First-principles data

orthorhombic NiIrO4 (No. 65) / hybrid DFT (HSE06) / m_e* (lightest direction) 0.52 mₑ / electron effective mass along the heaviest direction 9.0 mₑ / electron density-of-states effective mass 2.2 mₑ / conduction-band effective DOS at 300 K 8.1e+19 cm⁻³ / hole mass 1.3 mₑ / smallest principal hole effective mass 0.96 mₑ
orthorhombic perovskite CaCoO3 (Pnma) / hybrid DFT (HSE06) / m_e* (lightest direction) 0.36 mₑ / electron effective mass along the heaviest direction 1.8 mₑ / electron density-of-states effective mass 0.77 mₑ / conduction-band effective DOS at 300 K 1.7e+19 cm⁻³ / hole mass 1.5 mₑ / smallest principal hole effective mass 1.0 mₑ